Computed values

monoclinic MgNb$_{5}$O$_{12}$ (C2) was studied in MACE-MPA-0 (machine-learned potential), where its cell volume (36 atoms) equals 575.2 Å³.
triclinic C$_{24}$H$_{56}$BiI$_{9}$N$_{4}$ (P$\bar{1}$) was studied in PET-MAD-S 1.6 (machine-learned potential), where its volume of the unit cell equals 1210 Å³, its number of formula units Z equals 1 and its volume per atom equals 12.87 Å³.
Within r²SCAN, TaCoSi2 (Cmce) is found to have a unit cell volume (Z = 24) of 1231 Å³ and a volume per atom of 12.82 Å³.
Within r2SCAN+D3, CsCdInTe3 (C2/c) is found to have a volume of the unit cell (96 atoms) of 3873 Å³.
monoclinic C$_{6}$FI$_{2}$N$_{3}$O$_{6}$ (C2) was studied in rVV10, where its cell volume V equals 571.6 Å³ and its number of formula units Z equals 2.
Within DFT-LDA, Ge4Si (C2/m) is found to have a unit cell volume of 426.4 Å³ and a number of atoms in the cell of 20.
Within MACE-MPA-0 (machine-learned potential), trigonal ordered ZnSe$_{0.5}$Te$_{0.5}$ (P3m1) is found to have a cell volume (4 atoms) of 106.9 Å³.
Within r²SCAN, trigonal YZr$_{3}$Al$_{8}$ (P3m1) is found to have a unit cell volume (12 atoms) of 218.4 Å³.
Within PET-OMat-S (machine-learned potential), Ti6Ni2N (C2/m) is found to have a volume of the unit cell (Z = 2) of 254.3 Å³ and a volume per atom of 14.13 Å³.
Within MACE-MPA-0 (machine-learned potential), rhombohedral LiNbSe$_{3}$ (R$\bar{3}$c) is found to have a conventional cell volume (hexagonal axes, Z = 6) of 699.5 Å³ and a volume per atom of 23.32 Å³.
orthorhombic K$_{2}$PdPt$_{2}$Te$_{4}$ (Fmmm) was studied in HSE, where its cell volume V (36 atoms) equals 1152 Å³.
monoclinic Sc$_{3}$Co$_{6}$ZnIn$_{2}$ (C2/m) was studied in HSE, where its volume of the conventional unit cell (24 atoms) equals 337.4 Å³.
Within rigid-ion Morse (force field), orthorhombic SnGe$_{2}$SiO$_{8}$ (Cmmm) is found to have a unit cell volume of 233.8 Å³, a number of formula units Z of 2 and a volume per atom of 9.743 Å³.
tetragonal MgRhN (P4$_{2}$/mmc) was studied in HISS, where its volume of the unit cell equals 78.41 Å³ and its number of atoms in the cell equals 6.
La2Co2Sn (R-3m) was studied in r²SCAN, where its unit-cell volume (hexagonal axes) equals 434.1 Å³ and its number of formula units Z equals 3.
cubic HfPtNiAl (F$\bar{4}$3m) was studied in r²SCAN, where its unit cell volume (16 atoms) equals 244.1 Å³ and its volume per atom equals 15.26 Å³.